Compound	Symmetry	Case	Theory	Remark	Result
TlGaSSe	P6₃mc	+3.6% uniaxial strain along [11-20]	r2SCAN+D3(BJ)	-	V/N 26.1 Å^3/atom
TaNb₂MoC₄	P-1	C2/m order	r²SCAN	-	DOS near E_F (about ±0.4 eV) 0.348 states/eV per atom
Ca₆Si₂ON	Fm-3m	-	r²SCAN	-	Fermi-level density of states 0.49 per eV per atom
Zn₂V₃O₈	P6₃mc	-	HSE06	the magnetic order is undecided	largest atom-resolved magnetic moment 0.79 Bohr magnetons; magnetization 0.25 T; energy of the lowest non-ferromagnetic order relative to the ferromagnetic state 0.0 meV per magnetic atom
LaPtGe	P-6m2	-	r²SCAN	-	Fermi-level density of states 0.69 per eV per atom
Sn₄Se₅S	P2/m	-	r2SCAN+D3(BJ)	-	V/N 25.5 Å^3/atom
BaLa₂PtO₅	P4/mbm	manganese at the platinum position	r2SCAN with HSE06 band edges	-	unpaired-electron count n_unp at a net charge of +1 4; unpaired-electron count n_unp at a net charge of 0 3
SrCa₃Ge₂	Pmc2₁	conduction electrons	r2SCAN with spin–orbit coupling	The undoped crystal's own electrons and holes change the coefficient by 10 μV/K or more up to 10¹⁸ per cm³ at 900 K, and the second set's often at heavier doping and lower temperature too. Those values hang on the gap, and on giving electrons and holes the same relaxation time. r2SCAN usually makes a gap too narrow. HSE06 gives these bands a gap of 0.81 eV	thermopower S with 1e+18 carriers/cm³ at 300 K -364 μV K⁻¹; thermopower S with 1e+19 carriers/cm³ at 300 K -178 μV K⁻¹; thermopower S with 1e+20 carriers/cm³ at 300 K -60 μV K⁻¹; thermopower S with 1e+21 carriers/cm³ at 300 K -43 μV K⁻¹
PuBrCl2	Cc	-	r2SCAN+rVV10	-	ΔE_f -2.23 eV atom⁻¹
Ra₂YCu₂CoO₇	Pmmm	-	r2SCAN+U	-	crystallographic density D_x 7.65 g/cm^3; formation energy per atom including spin-orbit coupling -2.113 eV atom⁻¹
LiGaSSe	R3m	-	rVV10	-	minimum optical phonon frequency ω_min at the Γ point (imaginary modes negative) -152.3 cm-1
Ba₂ScAsO₆	Fm-3m	at 600 K	r²SCAN	-	force from third-order IFCs as % of that from second-order IFCs at classical thermal displacements 18; 4ph percentage of the scattering rate of heat-carrying modes 8; percent of lattice heat conduction due to interband phonon tunneling 9